1. BaAtI (P4/nmm): r²SCAN+rVV10 E_f -1.9 eV/atom
2. phosphorus trioxide (P₂O₃) (P2₁/m, #11): PBE E_f -1.5 eV/atom; vs expt.: P4O6 (monoclinic, P21/m): formation enthalpy = -1640 kJ/mol (298 K)
3. Pd₂Ir₄Tc₃Li₃ (P6̄m2, #187): r2SCAN E_f -0.3 eV/atom
4. Cu₅EuLi₃ (R32, #155): r2SCAN E_f 0.0 eV/atom